| Crystal | Space group | Theory | Remark | Heat of formation [eV atom⁻¹] |
|---|---|---|---|---|
| AlNiPdPt | Pmmm, no. 47 | DFT (LDA) | doubtful: it includes the strain energy of another functional's geometry | -0.6 |
| PtBi2AgO6 | R3, no. 146 | DFT-r2SCAN | - | -0.8 |
| SbTaO4 | Cmc2_1, no. 36 | MS0 | - | -2.3 |
| Cu2TeBr6 | R-3 | PBEsol+D3 | doubtful: it includes the strain energy of another functional's geometry | -0.5 |
| Y3B2 | R-3m, no. 166 | r2SCAN+D3(BJ) | - | 0.1 |
| LiSrSb | P6_3/mmc, no. 194 | DFT-HSE06 | - | -1.1 |
| PdVNb2 | P4/mmm, no. 123 | DFT-r2SCAN | - | -0.1 |
| Cu4Y3ErGe4 | P3m1, no. 156 | r2SCAN+rVV10 | - | -0.8 |
| AuVF6 | R-3 | DFT-r2SCAN | - | -2.3 |
| ordered In2Se0.5S0.5 | R-3m, no. 166 | DFT-HSE06 | doubtful: it includes the strain energy of another functional's geometry | -0.3 |
| BeBa2SiO2N2 | C2, no. 5 | r2SCAN+rVV10 | - | -2.2 |
| Pb3Sb2Te2S4 | R-3m, no. 166 | r2SCAN+rVV10 | - | -0.4 |